{"compound": "Nowotny–Juza lithium zinc phosphide", "method": "PBEsol", "unit cell volume (Z = 4) [Å³]": 182.6, "volume per atom [Å³]": 15.22}
{"compound": "Zn6P3IBr2", "space_group": "P31m", "method": "LDA", "unit cell volume (12 atoms) [Å³]": 278.0}
{"compound": "Pd6Ag5Au", "space_group": "Cmmm", "method": "r2SCAN", "unit cell volume (24 atoms) [Å³]": 384.5}
{"compound": "HfGe2N4", "space_group": "Pm", "method": "MACE-MPA-0 (machine-learned potential)", "unit cell volume (Z = 2) [Å³]": 194.0}